First-principles data

Formula; Symmetry; Theory; Bulk modulus K [GPa]
triclinic Ba6Cu11F34; P-1; DFT-r2SCAN; 59
Rh5IrPt2; I4/mmm; DFT-r2SCAN; 290
Rb2ScSi4O10F; I4/m; DFT-r2SCAN; 82
cubic strontium hexafluoroplumbate (SrPbF6); Fm-3m; SevenNet-0 (machine-learned potential); 36
CsTlFe2O4; P1; r2SCAN+rVV10; 35
monoclinic C14H12CdN4O5S2; C2/c; r2SCAN+rVV10; 18
tetragonal Y2RuPdC; P4/mmm; DFT-r2SCAN; 125
KBeAs; P4/nmm; r2SCAN+rVV10; 33
monoclinic Pd5B; P21/c; DFT-r2SCAN; 173
ZnIn2Ga6; P2/m; DFT-r2SCAN; 55
orthorhombic FeCoNi5Pt; Immm; DFT-PBEsol; 235
hexagonal BaLaMg4Cu18; P-6m2; DFT-r2SCAN; 99
cubic ScCu4Ga; F-43m; DFT-r2SCAN; 134
cubic HoPtSb; F-43m; DFT-r2SCAN; 112
triclinic C9H13N4NdO9; P-1; r2SCAN+rVV10; 34
tetragonal Sr2Pd4AsP3; P-4m2; DFT-r2SCAN; 106